{"compound": "Sr2Rh3IrGe4", "space_group": "P-4m2", "method": "DFT-r2SCAN", "modulus of rigidity [GPa]": 63.2, "E [GPa]": 155, "Poisson's ratio": 0.22, "crystal density [g/cm3]": 8.42, "bulk modulus B [GPa]": 87.3, "elastic anisotropy index Aᵁ": 0.59}
{"compound": "Pb₄SSnTe₄", "space_group": "#166", "system": "biaxially strained by +1% in the (101̄0) plane", "method": "DFT-PBEsol", "lowest ω_opt(Γ) (< 0 if imaginary) [cm-1]": 26.86}